Simulation summary

Crystal & Space group & Method & Result \\
\hline
intermetallic Pd6In3Mg2Ga & Cmmm, No. 65 & HSE12s & unit cell volume 393.5 Å³; number of formula units Z 2 \\
HfIrSn & P-62m & DFT-r2SCAN & unit cell volume (Z = 3) 170.7 Å³ \\
As4GeTe7 & P3m1, No. 156 & optB86b-vdW & unit cell volume 333.6 Å³; number of atoms in the cell 12 \\
Cd2GeSe4 & I-42m, No. 121 & DFT-r2SCAN & unit cell volume 402.9 Å³; number of formula units Z 2 \\